Simulation summary

Q: What does r2SCAN+U give for Ra2GdUO6 [Fm-3m, #225]?
A: The field gradient Vzz (Ra) is 0.00 ×10²¹ V/m², the field gradient Vzz (Gd) is 0.00 ×10²¹ V/m², the field gradient Vzz (U) is 0.00 ×10²¹ V/m², the field gradient Vzz (O) is -1.43 ×10²¹ V/m², the field gradient's asymmetry (O) is 0.00 and the quadrupole coupling size (O) is 0.888 MHz.

Q: What does r2SCAN with HSE06 band edges give for the Pd_Te defect in BaPdTeO6 [P312, #149] (atomic chemical potentials pinned by the products of host decomposition)?
A: The formation energy with Fermi level at valence band top (charge -1) is 4.96 eV and the formation energy with Fermi level at valence band top (charge -2) is 7.43 eV.